At the DFT-r2SCAN level, RhSn₂ in Cmce shows a DOS at E_F with SOC of 0.30 per eV per atom.

According to r2SCAN+rVV10, Th₄GeSe₂S in P2/m has a DOS at E_F with SOC of 0.62 per eV per atom.

At the DFT-r2SCAN level, Ti₂IrCu in Cmcm shows a DOS at E_F with SOC of 0.55 per eV per atom and an E_coh (SOC) of 5.47 eV/atom.

According to DFT-r2SCAN, UNi₂B₂C in I4/mmm has a DOS at E_F with SOC of 0.80 per eV per atom.

According to DFT-r2SCAN, TlMnSeF₂ in P4/mmm has a DOS at E_F with SOC of 0.21 per eV per atom.

At the r2SCAN+rVV10 level, SrIn₃Bi₃ in P2₁/m shows a DOS at E_F with SOC of 0.47 per eV per atom.

According to DFT-r2SCAN, Sc5IrZn4 in P4/mmm has a DOS at E_F with SOC of 0.69 per eV per atom and an E_coh (SOC) of 3.78 eV/atom.

According to DFT-r2SCAN, Ta3Ru4Zn in Pmmm has a DOS at E_F with SOC of 0.38 per eV per atom and an E_coh (SOC) of 6.49 eV/atom.

At the DFT-r2SCAN level, Mg₆PdSn in P4/mmm shows a DOS at E_F with SOC of 0.32 per eV per atom.

At the r2SCAN+rVV10 level, CoZnSb₆ in C2/m shows a DOS at E_F with SOC of 0.39 per eV per atom.

At the DFT-r2SCAN level, Sr₂MgIr₄Ga₃ in P-4m2 shows a DOS at E_F with SOC of 0.31 per eV per atom.

According to DFT-r2SCAN, La5Rh2Bi in I4/mcm has a DOS at E_F with SOC of 0.73 per eV per atom.